First-principles data

crystal	space group	system	observed	method	remark	result
Cs2AuH	P4/mmm, No. 123	-	-	DFT-r2SCAN	-	net magnetic moment 0.00 μB per atom
SnGeO4	-	sheet, -0.8% uniaxial strain along a shortest lattice vector	-	DFT-HSE06	-	calculated smallest direct gap 4.920 eV
ZIF-type Zn MOF with linker position 2 occupied by F and both 4 and 5 by Cl	-	-	-	PBE perturbation theory with r2SCAN-D4 force constants	-	static permittivity 2.32
Ba6Fe3Ge5Te5	R-3m	-	-	DFT-r2SCAN	-	density 5.35 g/cm³; energy above competing phases 32 meV/atom; cohesive energy 4.20 eV/atom; states at Fermi level 0.20 per eV per atom
Ti2O3(CNO)2	P-1	-	-	r2SCAN+rVV10	-	net magnetic moment 0.00 μB per atom
ordered Sr0.5Ca0.5CO3	R-3, No. 148	-	-	DFT-r2SCAN	-	density 3.10 g/cm³; energy above competing phases 22 meV/atom; cohesive energy 6.04 eV/atom
Ti2TcO6	P-31m	-	-	r2SCAN+U	-	formation energy -2.73 eV per atom
MnScO3	R3	-	MnScO3 (hexagonal YMnO3 type, P63cm): ordered moment 4 μB (for Mn, approximate, neutron diffraction)	r2SCAN+U	-	largest atomic moment 4.02 μB; magnetisation 0.85 T; lead of parallel spins over the best other order 21 meV per magnetic atom
ordered Ga0.5Al0.5As	P3m1, No. 156	-	-	DFT-PBEsol	-	volume 22.8 Å³ per atom
Ba2Ca(BO3)2	C2/m, No. 12	-	-	DFT-PBE	-	density 4.59 g/cm³; energy above competing phases -26 meV/atom; cohesive energy 6.21 eV/atom
YSc3Ge2C	P4/mmm, No. 123	-	-	DFT-r2SCAN	-	formation energy -0.94 eV per atom
Si-face 3C-SiC(111) terminated with 2/3 ML CN and 1/3 ML I under −0.5% strain	-	-	-	LDA	counted from the hydrogen-terminated face	added surface stress -5.56 N/m